Computed values

NpAl3 [Pm-3m] by optPBE-vdW -> volume of the conventional unit cell (Z = 1) 77.50 Å³, volume per atom 19.37 Å³
LiMg2NTe [P4/mmm, tetragonal] by PET-OMAD-S (machine-learned potential) -> volume of the conventional unit cell 78.71 Å³, number of formula units Z 1, volume per atom 15.74 Å³
Ba(OH)2·H2O [Pmc21, orthorhombic] by r²SCAN+rVV10 -> volume of the conventional unit cell 165.0 Å³, number of formula units Z 2
PbB2ZrO6 [R-3, rhombohedral] by r2SCAN -> volume of the conventional unit cell (hexagonal axes, 30 atoms) 372.7 Å³
In14N9 [I-4m2, tetragonal] by r²SCAN+rVV10 -> volume of the conventional unit cell (Z = 2) 829.4 Å³, volume per atom 18.03 Å³
InBN2 [Pmm2] by r²SCAN+rVV10 -> volume of the conventional unit cell (Z = 2) 98.48 Å³
MgAgSeSO6 [Cm] by HSE06 -> volume of the conventional unit cell 289.3 Å³, number of atoms in the cell 20
alpha-Gd2NCl3 by r2SCAN -> volume of the conventional unit cell (24 atoms) 541.0 Å³
GeBiSbTe4 [Cm, monoclinic] by rev-vdW-DF2 -> volume of the conventional unit cell 909.2 Å³, number of atoms in the cell 28
Mo2CoAl3 [R-3m, rhombohedral] by SevenNet-l3i5 (machine-learned potential) -> volume of the conventional unit cell (hexagonal axes, 18 atoms) 250.6 Å³
RbIr4GaAl2Ge [P4/nmm, tetragonal] by r²SCAN+rVV10 -> volume of the conventional unit cell 314.1 Å³, number of formula units Z 2, volume per atom 17.45 Å³
KZn2BSe3Cl2 [R32, rhombohedral] by LDA -> volume of the conventional unit cell (hexagonal axes, Z = 3) 653.6 Å³
ScAl2N3 [Amm2] by PBEsol -> volume of the conventional unit cell 263.9 Å³, number of formula units Z 4
RbScTi2O6 [I-42m, tetragonal] by PBEsol -> volume of the conventional unit cell (20 atoms) 223.9 Å³, volume per atom 11.19 Å³
RuPdSb [F-43m] by r²SCAN+SOC -> volume of the conventional unit cell 222.0 Å³, number of atoms in the cell 12, volume per atom 18.50 Å³
Ir2CoAl4 [R-3m] by r2SCAN -> volume of the conventional unit cell (hexagonal axes, Z = 3) 299.5 Å³
TaW6 [Fmmm, orthorhombic] by r2SCAN -> volume of the conventional unit cell 452.0 Å³, number of formula units Z 4
Sn2Ge5Si [P3m1, trigonal] by MACE-MPA-0 (machine-learned potential) -> volume of the conventional unit cell 205.8 Å³, number of formula units Z 1
AlIn3Te4 [I422, tetragonal] by HSE06 -> volume of the conventional unit cell 503.7 Å³, number of atoms in the cell 16
LiScAuAl [F-43m, cubic] by r2SCAN -> volume of the conventional unit cell (16 atoms) 262.5 Å³, volume per atom 16.40 Å³
Nb2VS4 [P-31m] by r²SCAN+rVV10 -> volume of the conventional unit cell 356.2 Å³, number of atoms in the cell 21
TiCoTe4 [P2/m, monoclinic] by PBEsol -> volume of the conventional unit cell 144.0 Å³, number of formula units Z 1
RbSrPd4 [F-43m, cubic] by r2SCAN -> volume of the conventional unit cell 492.7 Å³, number of formula units Z 4
Mn2Pd3Ag15 [R-3m, rhombohedral] by r2SCAN -> volume of the conventional unit cell (hexagonal axes) 1003 Å³, number of atoms in the cell 60
Mn2P [P63/mmc, hexagonal] by vdW-DF-C09 (remark: doubtful: it relaxed to a cell whose proportions differ from the given one's by over 8%) -> volume of the conventional unit cell 66.44 Å³, number of atoms in the cell 6, volume per atom 11.07 Å³
ScMo2O6 [P21/c, monoclinic] by r2SCAN -> volume of the conventional unit cell 204.1 Å³, number of atoms in the cell 18
Pb3Bi2Po2S4 [R-3m, rhombohedral] by r²SCAN+rVV10 -> volume of the conventional unit cell (hexagonal axes) 965.2 Å³, number of atoms in the cell 33, volume per atom 29.25 Å³
CoPtAl6 [R3m] by SevenNet-0 (machine-learned potential) -> volume of the conventional unit cell (hexagonal axes) 370.6 Å³, number of formula units Z 3
Ag4Al2Ga [Pm, monoclinic] by PBEsol -> volume of the conventional unit cell 229.5 Å³, number of formula units Z 2
Cs3BiAs2F18 [P-3, trigonal] by LDA -> volume of the conventional unit cell 376.2 Å³, number of formula units Z 1, volume per atom 15.68 Å³
2H beta-GaSe by LDA -> volume of the conventional unit cell 190.4 Å³, number of atoms in the cell 8
Sc2ZrNiCu2Al2Ga [Amm2, orthorhombic] by PBEsol -> volume of the conventional unit cell 284.8 Å³, number of formula units Z 2